DFT-r2SCAN predicts that VGaAl$_{2}$ (I4/mmm) has a temperature coefficient of resistance (TCR) at 300 K of 0.42 % per K, a 77 K resistivity of 1.4 micro-ohm cm, a ρ$_{wire}$ (8 nm, 300 K, best of three axes) of 90 micro-ohm cm, an electronic mean free path λ at T = 300 K weighted by contribution to the current of 48 nm, a Drude momentum relaxation time at 300 K of 100 fs and a κ$_{el}$ at 300 K from the Wiedemann–Franz relation of 38 W/(m K).